DFT results

G0W0 from r²SCAN predicts that Sr<sub>5</sub>Ga<sub>3</sub> (I4/mcm, #140) has a G0W0 quasiparticle lifetime of electrons 2 eV above the Fermi level of 3.7 fs, a mean free path for inelastic scattering of 2 eV electrons at the G0W0 level of 0.8 nm, a mean free path for inelastic scattering of 5 eV electrons at the G0W0 level of 0.3 nm, a G0W0 hole lifetime at 2 eV of 1.2 fs and a G0W0 hole inelastic mean free path at 2 eV of 0.3 nm.